Calculations on Ba2N2F (space group C2/c) with r²SCAN yield an energy above the convex hull of 15 meV per atom, an E_coh per atom of 4.61 eV/atom, a DOS at the Fermi level of 0.36 per eV per atom, a band value of the electronic specific heat coefficient of 4.25 mJ/(mol K²) and a D_calc of 5.39 g/cm^3. Calculations on Pt3Ag5 intermetallic (space group C2/m, #12) with r²SCAN yield an energy above the convex hull of 43 meV per atom, an E_coh per atom of 3.94 eV/atom, a DOS at the Fermi level of 0.56 per eV per atom, a band value of the electronic specific heat coefficient of 10.48 mJ/(mol K²), a D_calc of 14.27 g/cm^3 and a formation energy per atom including spin-orbit coupling of -0.013 eV/atom. With r²SCAN, we obtain for Sc3Hg4Cd intermetallic (space group R-3m, #166) an energy above the convex hull of 0.0 meV per atom, an E_coh per atom of 2.29 eV/atom, a DOS at the Fermi level of 0.53 per eV per atom, a band value of the electronic specific heat coefficient of 10.00 mJ/(mol K²), a D_calc of 10.26 g/cm^3 and a formation energy per atom including spin-orbit coupling of -0.474 eV/atom. Calculations on the calcium nickel gallium carbide Ca2Ni2GaC (space group Immm, #71) with r²SCAN yield an energy above the convex hull of 0.0 meV per atom, an E_coh per atom of 4.35 eV/atom, a DOS at the Fermi level of 0.40 per eV per atom, a band value of the electronic specific heat coefficient of 5.70 mJ/(mol K²) and a D_calc of 4.34 g/cm^3. Calculations on Cu4Zn intermetallic (space group C2/m, #12) with r²SCAN yield an energy above the convex hull of 14 meV per atom, an E_coh per atom of 3.46 eV/atom, a DOS at the Fermi level of 0.28 per eV per atom, a band value of the electronic specific heat coefficient of 3.30 mJ/(mol K²) and a D_calc of 8.97 g/cm^3. With r2SCAN+rVV10, we obtain for the silver palladium sulfide AgPdS4 (space group C2/m, #12) an energy above the convex hull of 133 meV per atom, an E_coh per atom of 3.40 eV/atom, a DOS at the Fermi level of 0.40 per eV per atom, a band value of the electronic specific heat coefficient of 5.64 mJ/(mol K²) and a D_calc of 4.23 g/cm^3. With r2SCAN+rVV10, we obtain for the cesium bismuth copper telluride CsBiCuTe3 (space group P21/m, #11) an energy above the convex hull of 59 meV per atom, an E_coh per atom of 2.97 eV/atom, a DOS at the Fermi level of 0.48 per eV per atom, a band value of the electronic specific heat coefficient of 6.72 mJ/(mol K²), a D_calc of 5.96 g/cm^3 and a formation energy per atom including spin-orbit coupling of -0.436 eV/atom. With r²SCAN, we obtain for Sr6Ca7 intermetallic (space group R-3m, #166) an energy above the convex hull of 7 meV per atom, an E_coh per atom of 1.95 eV/atom, a DOS at the Fermi level of 0.59 per eV per atom, a band value of the electronic specific heat coefficient of 18.1 mJ/(mol K²) and a D_calc of 2.04 g/cm^3. With r²SCAN, we obtain for ScIr2Al2 (space group P4/mbm) an energy above the convex hull of 113 meV per atom, an E_coh per atom of 6.03 eV/atom, a DOS at the Fermi level of 0.44 per eV per atom, a band value of the electronic specific heat coefficient of 5.15 mJ/(mol K²), a D_calc of 10.49 g/cm^3 and a formation energy per atom including spin-orbit coupling of -0.919 eV/atom. Calculations on the yttrium indium germanide Y3InGe (space group Fmm2, #42) with r²SCAN yield an energy above the convex hull of 6 meV per atom, an E_coh per atom of 4.50 eV/atom, a DOS at the Fermi level of 0.60 per eV per atom, a band value of the electronic specific heat coefficient of 7.05 mJ/(mol K²) and a D_calc of 5.72 g/cm^3. With r²SCAN, we obtain for Ag3Au2In intermetallic (space group C2/c, #15) an energy above the convex hull of 95 meV per atom, an E_coh per atom of 3.01 eV/atom, a DOS at the Fermi level of 0.30 per eV per atom, a band value of the electronic specific heat coefficient of 4.26 mJ/(mol K²), a D_calc of 12.65 g/cm^3 and a formation energy per atom including spin-orbit coupling of -0.038 eV/atom. With r²SCAN, we obtain for TmPd2In (space group Fm-3m) an energy above the convex hull of 0.0 meV per atom, a DOS at the Fermi level of 0.45 per eV per atom, a band value of the electronic specific heat coefficient of 4.24 mJ/(mol K²) and a D_calc of 11.08 g/cm^3.